First-principles data

Crystal, Space group, Theory, ΔE(VB1–VB2) [eV]
F2I2O6S2, P212121, r2SCAN+rVV10, 0.00
Ag3F7Hf, Cm, r²SCAN, 0.02
HfK2Sc2Se6, C2/m, r2SCAN+rVV10, 0.00
C13H18BrNO, P21, r2SCAN+rVV10, 0.00